GGA-PBEsol gives the magnesium yttrium scandium nitride MgY₂ScN (P4/mmm, tetragonal) a room-temperature resistivity of 53 micro-ohm cm.